{"formula": "Ca2EuBi2", "sg": "P-3m1", "xc": "r2SCAN+rVV10", "nearest neighbours (Ca–Bi) [Å]": 3.14, "nearest neighbours (Eu–Bi) [Å]": 3.49}
{"formula": "orthorhombic nickel chromate (NiCrO4)", "sg": "Cmcm, orthorhombic", "xc": "r2SCAN with the gap of HSE06, with independent particles", "film's extinction coefficient k at 193 nm": 1.61, "film's refractive index n at 193 nm": 1.93}
{"formula": "Co2Al9", "sg": "P21/c", "case": "dilute Mn solute", "xc": "r2SCAN", "remark": "it replaces Co; with a chemical potential of -1.56 eV for the replaced atom", "heat of solution from its element [eV]": -0.22}
{"formula": "FeAl6(100) contact on YNiSb(110)", "xc": "r2SCAN+rVV10 with HSE06 band edges", "remark": "this method failed a lab check: a barrier's change between two metals on one substrate", "electron barrier [eV]": 0.307, "hole barrier [eV]": 0.0940}
{"formula": "rhombohedral Ge1 In1 Se1", "sg": "R-3m, rhombohedral", "xc": "HSE06 with spin–orbit coupling", "undoped Seebeck coefficient with scattering by density of states (600 K) [μV/K]": -594, "undoped Seebeck coefficient with scattering by density of states (900 K) [μV/K]": -401}
{"formula": "monoclinic Cu3 Pd4 Sn2", "sg": "C2/m, monoclinic", "xc": "PET-OMat-S (machine-learned potential)", "lowest optical phonon at the zone centre (negative if imaginary) [cm⁻¹]": 58.07}
{"formula": "monoclinic Cr1 Fe1 O8 P2", "sg": "P21/m, monoclinic", "xc": "r2SCAN+U", "energy of formation [eV per atom]": -2.3}
{"formula": "rock-salt ScN", "sg": "Fm-3m", "case": "Se substituting for Sc, 1 in 27", "xc": "r2SCAN", "lattice constant a [Å]": 4.495, "mean distance from the doped site to its 6 nearest neighbours [Å]": 2.233, "change in volume per atom [%]": -0.172}
{"formula": "cubic Hf1 Ru1 Sb1", "sg": "F-43m, cubic", "xc": "r2SCAN", "shear modulus [GPa]": 52, "Young's modulus [GPa]": 141}
{"formula": "cubic Mo2 Nb1 Ti1", "sg": "Fm-3m, cubic", "xc": "r2SCAN", "interband ε2 (3 eV)": 20, "interband ε2 (5 eV)": 16}
{"formula": "monoclinic Np1 S6 Sr2 Y1", "sg": "P21/c, monoclinic", "xc": "r2SCAN+rVV10", "largest spin moment within a sphere [μB]": 2.32, "best other order less best altermagnet [meV per magnetic atom]": -5.9}
{"formula": "hexagonal Ge1 Pt1 Zn2", "sg": "P63/mmc, hexagonal", "case": "+3% biaxial strain in the (0001) plane, other dimensions held", "xc": "r2SCAN", "calculated band gap [eV]": 0.0}
{"formula": "Fm-3m Pt(100) on Pm-3m Ti3AlC(100)", "xc": "r2SCAN+rVV10", "work of separation [J/m²]": 5.23, "shortest distance across [Å]": 2.43, "contact potential [eV]": 2.04}
{"formula": "orthorhombic Br4 Na2 V1", "sg": "Cmmm, orthorhombic", "xc": "r2SCAN+U+rVV10", "magnetisation [T]": 0.18}
{"formula": "cubic Ba1 Mg3 Ni1", "sg": "Pm-3m, cubic", "xc": "r2SCAN", "energy of formation [eV per atom]": -0.1}
{"formula": "FeAsO4", "sg": "P-1", "xc": "HSE06", "lattice constant a [Å]": 5.421, "lattice constant b [Å]": 5.511, "lattice constant c [Å]": 6.541}
{"formula": "hexagonal Ag1 P1 Sr1", "sg": "P63/mmc, hexagonal", "case": "inner-shell 2p3/2 electrons of P atoms", "xc": "HSE06", "binding energy from the valence band top [eV]": 128.42}
{"formula": "orthorhombic In2 S4 Sc1", "sg": "Imma, orthorhombic", "case": "at 300 K", "xc": "r2SCAN", "median free path (heat carriers) [nm]": 19, "median speed (heat carriers) [km/s]": 1.9, "median lifetime (heat carriers) [ps]": 7.6}
{"formula": "Sc3PdGa2AlGe2", "sg": "Amm2", "xc": "r2SCAN", "bulk modulus [GPa]": 105}
{"formula": "monoclinic O8 Pb2 Ti3", "sg": "C2/m, monoclinic", "xc": "HSE06", "calculated band gap [eV]": 2.8}
{"formula": "tetragonal Ba3 Br1 In1 Se4", "sg": "I4/mcm, tetragonal", "case": "Ba_{In} center", "xc": "r2SCAN+rVV10 with HSE06 band edges", "zero phonon line (electron capture at charge 0) [eV]": 2.10, "relaxation energy (electron capture at charge 0) [eV]": 0.87, "mean phonon energy (electron capture at charge 0) [meV]": 14, "classical barrier to nonradiative capture (electron capture at charge 0) [eV]": 0.44, "emission peak if radiative (electron capture at charge 0) [eV]": 1.23, "emission width at 300 K (electron capture at charge 0) [eV]": 0.50}
{"formula": "trigonal I2 La2 P1", "sg": "P-3m1, trigonal", "xc": "r2SCAN+rVV10", "reflectance (450 nm) [%]": 21, "reflectance (550 nm) [%]": 17, "reflectance (633 nm) [%]": 18, "reflectance (650 nm) [%]": 19}
{"formula": "monoclinic Bi1 Mg2 Na3 O6", "sg": "C2/m, monoclinic", "xc": "MACE-MPA-0 (machine-learned potential)", "energy of formation [eV per atom]": -1.9}
{"formula": "monoclinic S1 Sb2 Se2", "sg": "C2/m, monoclinic", "xc": "PET-MAD-S 1.6+D3(BJ) (machine-learned potential)", "volume [Å³ per atom]": 26}
{"formula": "triclinic O5 Ru1 Ta1", "sg": "P-1, triclinic", "xc": "r2SCAN+rVV10", "largest atomic moment [μB]": 1.29, "magnetisation [T]": 0.00, "lead of parallel spins over the best other order [meV per magnetic atom]": -99}
{"formula": "KHo(CO3)2", "sg": "C2/c", "xc": "r2SCAN", "vibrational free energy (50 K) [meV/atom]": 98, "vibrational free energy (100 K) [meV/atom]": 96, "vibrational free energy (200 K) [meV/atom]": 85, "vibrational free energy (298 K) [meV/atom]": 67, "vibrational free energy (600 K) [meV/atom]": -18, "vibrational free energy (1000 K) [meV/atom]": -180}
{"formula": "tetragonal Nb1 Pt1 Rh2", "sg": "P4/mmm, tetragonal", "xc": "r2SCAN", "electrons per atom (filled shells, Nb 4d)": 4.0, "band centre from the Fermi level (filled shells, Nb 4d) [eV]": -3.60, "electrons per atom (filled shells, Rh 4d)": 8.2, "band centre from the Fermi level (filled shells, Rh 4d) [eV]": -3.08, "electrons per atom (filled shells, Pt 5d)": 8.8, "band centre from the Fermi level (filled shells, Pt 5d) [eV]": -4.24}
{"formula": "triclinic O8 P2 Sr1 Zr1", "sg": "P-1, triclinic", "case": "Ho_{Sr} center, in the growth that favours it most", "xc": "r2SCAN with HSE06 band edges", "remark": "further charges may be stable", "formation energy with Fermi level at valence band top (charge +1) [eV]": -2.33, "formation energy with Fermi level at valence band top (charge 0) [eV]": 2.35}
{"formula": "La2HfN3", "sg": "C2/c", "xc": "r2SCAN", "density [g/cm³]": 7.90, "cohesive energy [eV/atom]": 6.35, "states at Fermi level [per eV per atom]": 0.118}
{"formula": "monoclinic N2 O3 Ti3", "sg": "Cm, monoclinic", "xc": "r2SCAN", "isochoric specific heat at 298 K [J/(g K)]": 0.654}
{"formula": "orthorhombic La1 Sc4 Y1", "sg": "Cmcm, orthorhombic", "xc": "r2SCAN", "nearest neighbours (Sc–Sc) [Å]": 3.13, "nearest neighbours (La–Y) [Å]": 3.29}
{"formula": "C14 ZrFe2", "sg": "P63/mmc, hexagonal", "xc": "r2SCAN", "resistivity times mean free path along worst axis [×10⁻¹⁶ Ω m²]": 20.2, "spin polarisation of current [%]": 35}